Simulation summary

When BaSb2O6 [P-31m] is calculated with DFT (r2SCAN), the distance to the convex hull is 0.0 meV/atom, the cohesion energy is 4.76 eV atom⁻¹, the crystallographic density Dx is 5.56 g/cm³ and the formation enthalpy with spin-orbit coupling is -2.067 eV atom⁻¹.
We ran r2SCAN+rVV10 on C10H13NO4 [P-1] and found that its distance to the convex hull is 155 meV/atom, its cohesion energy is 4.80 eV atom⁻¹ and its crystallographic density Dx is 1.50 g/cm³.
When C₈H₈NO₉Pr [P-1] is calculated with r2SCAN+rVV10 (remark: 4f levels left out), the distance to the convex hull is 119 meV/atom and the crystallographic density Dx is 2.63 g/cm³.
When magnesium manganese orthosilicate olivine is calculated with r2SCAN+U, the distance to the convex hull is 0.0 meV/atom and the crystallographic density Dx is 3.68 g/cm³.
When BaY₆Si₃B₆O₂₄F₂ [P3m1] is calculated with DFT (r2SCAN), the distance to the convex hull is 0.0 meV/atom, the cohesion energy is 6.88 eV atom⁻¹ and the crystallographic density Dx is 4.48 g/cm³.
When RbKZnSn [P2₁/m] is calculated with DFT (r2SCAN), the distance to the convex hull is 0.0 meV/atom, the cohesion energy is 1.82 eV atom⁻¹, the crystallographic density Dx is 3.43 g/cm³ and the formation enthalpy with spin-orbit coupling is -0.243 eV atom⁻¹.
We ran DFT (r2SCAN) on KAg2Hg2F7 [Imm2] and found that its distance to the convex hull is 62 meV/atom, its cohesion energy is 2.77 eV atom⁻¹, its crystallographic density Dx is 6.45 g/cm³ and its formation enthalpy with spin-orbit coupling is -1.627 eV atom⁻¹.
When Ca₇TeBr₁₂ [R-3] is calculated with r2SCAN+rVV10, the distance to the convex hull is 28 meV/atom, the cohesion energy is 4.02 eV atom⁻¹, the crystallographic density Dx is 3.36 g/cm³ and the formation enthalpy with spin-orbit coupling is -2.229 eV atom⁻¹.
When RbNTeO3F4 [P-1] is calculated with DFT (r2SCAN), the distance to the convex hull is 0.0 meV/atom, the cohesion energy is 3.65 eV atom⁻¹, the crystallographic density Dx is 3.72 g/cm³ and the formation enthalpy with spin-orbit coupling is -1.663 eV atom⁻¹.
We ran r2SCAN+U on MnPaSbO₆ [P-31c] and found that its distance to the convex hull is 177 meV/atom, its crystallographic density Dx is 7.01 g/cm³ and its formation enthalpy with spin-orbit coupling is -2.510 eV atom⁻¹.
When Sr2V(BO3)2 [R-3m] is calculated with r2SCAN+U, the distance to the convex hull is 12 meV/atom and the crystallographic density Dx is 4.45 g/cm³.
We ran r2SCAN+rVV10 on Sr₃SnAt₂ [Immm] and found that its distance to the convex hull is 7 meV/atom, its crystallographic density Dx is 5.31 g/cm³ and its formation enthalpy with spin-orbit coupling is -1.137 eV atom⁻¹.
When Ba₂GeTe₂F₂ [P-4m2] is calculated with r2SCAN+rVV10, the distance to the convex hull is 97 meV/atom, the cohesion energy is 4.54 eV atom⁻¹, the crystallographic density Dx is 5.28 g/cm³ and the formation enthalpy with spin-orbit coupling is -2.356 eV atom⁻¹.
When BiAlO3 (perovskite, R3c) is measured, the density is 8.201 g/cm³ (from unit-cell volume). When BiAlO3 [Pnma] is calculated with DFT (r2SCAN), the distance to the convex hull is 73 meV/atom, the cohesion energy is 5.12 eV atom⁻¹, the crystallographic density Dx is 8.71 g/cm³ and the formation enthalpy with spin-orbit coupling is -2.141 eV atom⁻¹.
We ran r2SCAN+U on Tl₂CrF₅ [P4/mmm] and found that its distance to the convex hull is 14 meV/atom, its crystallographic density Dx is 6.14 g/cm³ and its formation enthalpy with spin-orbit coupling is -2.472 eV atom⁻¹.
We ran r2SCAN+rVV10 on ordered Rb₁.₅Li₀.₅Se [Ibam] and found that its distance to the convex hull is 64 meV/atom, its cohesion energy is 2.85 eV atom⁻¹ and its crystallographic density Dx is 3.48 g/cm³.
When Li2YSbS4 [Imma] is calculated with DFT (r2SCAN), the distance to the convex hull is 32 meV/atom, the cohesion energy is 4.13 eV atom⁻¹, the crystallographic density Dx is 3.55 g/cm³ and the formation enthalpy with spin-orbit coupling is -1.419 eV atom⁻¹.
When LaP5O14 [P1] is calculated with DFT (r2SCAN), the distance to the convex hull is 7 meV/atom, the cohesion energy is 5.57 eV atom⁻¹ and the crystallographic density Dx is 3.09 g/cm³.
We ran DFT (r2SCAN) on AcAlMoO₆ [P312] and found that its distance to the convex hull is 53 meV/atom, its cohesion energy is 6.27 eV atom⁻¹, its crystallographic density Dx is 6.20 g/cm³ and its formation enthalpy with spin-orbit coupling is -2.960 eV atom⁻¹.
When Rb₂BaHg₂S₄ [C2/m] is calculated with r2SCAN+rVV10, the distance to the convex hull is 43 meV/atom, the cohesion energy is 3.11 eV atom⁻¹, the crystallographic density Dx is 5.20 g/cm³ and the formation enthalpy with spin-orbit coupling is -1.148 eV atom⁻¹.
When C3H10BF4N [P21/m] is calculated with r2SCAN+rVV10, the distance to the convex hull is 76 meV/atom, the cohesion energy is 4.25 eV atom⁻¹ and the crystallographic density Dx is 1.56 g/cm³.
When RbHgSbSe₃ [P2₁/c] is calculated with r2SCAN+rVV10, the distance to the convex hull is 0.0 meV/atom, the cohesion energy is 2.71 eV atom⁻¹, the crystallographic density Dx is 5.79 g/cm³ and the formation enthalpy with spin-orbit coupling is -0.633 eV atom⁻¹.
We ran r2SCAN+rVV10 on C4H10N4O2 [C2/c] and found that its distance to the convex hull is 402 meV/atom, its cohesion energy is 4.06 eV atom⁻¹ and its crystallographic density Dx is 1.47 g/cm³.
We ran r2SCAN+U on CaFeO2Br [C2/m] and found that its distance to the convex hull is 0.0 meV/atom and its crystallographic density Dx is 4.00 g/cm³.
We ran r2SCAN+rVV10 on Au₂SeBr₃ [P-1] and found that its distance to the convex hull is 30 meV/atom, its cohesion energy is 2.60 eV atom⁻¹, its crystallographic density Dx is 6.98 g/cm³ and its formation enthalpy with spin-orbit coupling is -0.132 eV atom⁻¹.
When HgGa₂Br₈ [C2/c] is calculated with r2SCAN+rVV10, the distance to the convex hull is 0.0 meV/atom, the cohesion energy is 2.51 eV atom⁻¹, the crystallographic density Dx is 4.74 g/cm³ and the formation enthalpy with spin-orbit coupling is -0.812 eV atom⁻¹.
We ran r2SCAN+rVV10 on CsSrSmCl₆ [P-31c] (remark: 4f levels left out) and found that its distance to the convex hull is 73 meV/atom and its crystallographic density Dx is 2.92 g/cm³.
We ran r2SCAN+rVV10 on C₁₈H₃₆B₂₀Cu₂ [P-1] and found that its distance to the convex hull is 143 meV/atom, its cohesion energy is 4.75 eV atom⁻¹ and its crystallographic density Dx is 1.46 g/cm³.
When C₁₆H₁₂BrN₃S [P-1] is calculated with r2SCAN+rVV10, the distance to the convex hull is 326 meV/atom, the cohesion energy is 5.07 eV atom⁻¹ and the crystallographic density Dx is 1.72 g/cm³.
When InVO4 (phase not stated) is measured, the density is 4.61 g/cm³ (crystalline phase). When indium orthovanadate (InVO₄) [Pnc2] is calculated with DFT (r2SCAN), the distance to the convex hull is 60 meV/atom, the cohesion energy is 5.29 eV atom⁻¹ and the crystallographic density Dx is 5.58 g/cm³.
When C₄H₆ClN₃O₅ [Pca2₁] is calculated with r2SCAN+rVV10, the distance to the convex hull is 527 meV/atom, the cohesion energy is 4.26 eV atom⁻¹ and the crystallographic density Dx is 1.91 g/cm³.
We ran r2SCAN+U on La₁₁V₁₂O₃₆ [P1] and found that its distance to the convex hull is 12 meV/atom and its crystallographic density Dx is 6.31 g/cm³.